| compound | symmetry | method | result | experimental value |
|---|---|---|---|---|
| Cu2GeSe2S | Imm2 | DFT-r2SCAN | distance to the convex hull 33 meV/atom; cohesive energy Ec 3.59 eV/atom; N(EF) 0.15 per eV per atom; unrenormalized Sommerfeld coefficient γ0 2.10 mJ/(mol K²); density ρ 5.27 g/cm^3 | - |
| ScZr2Rh2 | Cmcm | DFT-r2SCAN | distance to the convex hull 65 meV/atom; cohesive energy Ec 5.98 eV/atom; N(EF) 0.57 per eV per atom; unrenormalized Sommerfeld coefficient γ0 6.75 mJ/(mol K²); density ρ 7.86 g/cm^3 | - |
| CaY3Mg4 | P4/mmm | DFT-r2SCAN | distance to the convex hull 12 meV/atom; cohesive energy Ec 2.76 eV/atom; N(EF) 0.74 per eV per atom; unrenormalized Sommerfeld coefficient γ0 13.92 mJ/(mol K²); density ρ 2.94 g/cm^3 | - |
| SrFeZnGa2 | P4/mmm | DFT-r2SCAN | distance to the convex hull 146 meV/atom; cohesive energy Ec 2.97 eV/atom; N(EF) 0.12 per eV per atom; unrenormalized Sommerfeld coefficient γ0 1.45 mJ/(mol K²); density ρ 5.66 g/cm^3 | - |
| MnB2 (manganese diboride) | Immm | DFT-r2SCAN | distance to the convex hull 148 meV/atom; cohesive energy Ec 5.39 eV/atom; N(EF) 0.17 per eV per atom; unrenormalized Sommerfeld coefficient γ0 1.23 mJ/(mol K²); density ρ 5.77 g/cm^3 | MnB2 (P6/mmm): Sommerfeld coefficient = 4.44 mJ/(mol K²); MnB2 (hexagonal, P6/mmm): density = 5.3 g/cm³ (298 K) |
| LiPb2PdO6 | P21/c | DFT-r2SCAN | distance to the convex hull 37 meV/atom; cohesive energy Ec 3.88 eV/atom; N(EF) 0.29 per eV per atom; unrenormalized Sommerfeld coefficient γ0 6.7 mJ/(mol K²); density ρ 8.73 g/cm^3; SOC-corrected formation energy -0.990 eV/atom | - |
| Ba2Hg3Sn | Cm | DFT-r2SCAN | distance to the convex hull 0.0 meV/atom; cohesive energy Ec 2.10 eV/atom; N(EF) 0.45 per eV per atom; unrenormalized Sommerfeld coefficient γ0 6.30 mJ/(mol K²); density ρ 8.63 g/cm^3; SOC-corrected formation energy -0.684 eV/atom | - |
| LaPd8P2 | C2/m | DFT-r2SCAN | distance to the convex hull 0.0 meV/atom; cohesive energy Ec 4.65 eV/atom; N(EF) 0.38 per eV per atom; unrenormalized Sommerfeld coefficient γ0 9.8 mJ/(mol K²); density ρ 9.77 g/cm^3 | - |
| La2RuCu3Sn4 | P-4m2 | DFT-r2SCAN | distance to the convex hull 53 meV/atom; cohesive energy Ec 4.33 eV/atom; N(EF) 0.39 per eV per atom; unrenormalized Sommerfeld coefficient γ0 9.3 mJ/(mol K²); density ρ 8.00 g/cm^3; SOC-corrected formation energy -0.443 eV/atom | - |
| BaSrAgGe3 | Fmmm | DFT-r2SCAN | distance to the convex hull 12 meV/atom; cohesive energy Ec 3.66 eV/atom; N(EF) 0.19 per eV per atom; unrenormalized Sommerfeld coefficient γ0 2.64 mJ/(mol K²); density ρ 5.71 g/cm^3 | - |
| HfPd4In3 | I4/mmm | DFT-r2SCAN | distance to the convex hull 17 meV/atom; cohesive energy Ec 4.40 eV/atom; N(EF) 0.23 per eV per atom; unrenormalized Sommerfeld coefficient γ0 4.40 mJ/(mol K²); density ρ 11.23 g/cm^3; SOC-corrected formation energy -0.655 eV/atom | - |
| LaAu2 | P6/mmm | DFT-r2SCAN | distance to the convex hull 0.0 meV/atom; cohesive energy Ec 4.48 eV/atom; N(EF) 0.72 per eV per atom; unrenormalized Sommerfeld coefficient γ0 5.10 mJ/(mol K²); density ρ 12.13 g/cm^3; SOC-corrected formation energy -0.901 eV/atom | - |
| Sr3Rh2Sb4 | C2/m | r2SCAN+rVV10 | distance to the convex hull 84 meV/atom; cohesive energy Ec 4.06 eV/atom; N(EF) 0.43 per eV per atom; unrenormalized Sommerfeld coefficient γ0 9.18 mJ/(mol K²); density ρ 6.58 g/cm^3; SOC-corrected formation energy -0.878 eV/atom | - |
| Ag2AuZn5 | I4/mmm | DFT-r2SCAN | distance to the convex hull 28 meV/atom; cohesive energy Ec 2.15 eV/atom; N(EF) 0.23 per eV per atom; unrenormalized Sommerfeld coefficient γ0 4.32 mJ/(mol K²); density ρ 10.11 g/cm^3; SOC-corrected formation energy -0.092 eV/atom | - |
| La4BiTe3 | Cmmm | r2SCAN+rVV10 | distance to the convex hull 1 meV/atom; cohesive energy Ec 5.09 eV/atom; N(EF) 0.55 per eV per atom; unrenormalized Sommerfeld coefficient γ0 10.40 mJ/(mol K²); density ρ 6.93 g/cm^3; SOC-corrected formation energy -1.711 eV/atom | - |
| Ti2VFe3 | P4/mmm | DFT-r2SCAN | distance to the convex hull 20 meV/atom; cohesive energy Ec 4.85 eV/atom; N(EF) 0.59 per eV per atom; unrenormalized Sommerfeld coefficient γ0 8.34 mJ/(mol K²); density ρ 6.55 g/cm^3 | - |